r2SCAN+U run on LaBiFe2O6 [Imm2] finished: magnetic moment per formula unit = 0.00 μB
r2SCAN meta-GGA run on tetragonal LuZrCN [P4/mmm, No. 123] finished: magnetic moment per formula unit = 0.00 μB
GGA-PBE run on tetragonal CsPd2PbSn [I4mm, No. 107] finished: magnetic moment per formula unit = 0.00 μB
r2SCAN meta-GGA run on orthorhombic V3Rh5 [Amm2, No. 38] finished: magnetic moment per formula unit = 0.00 μB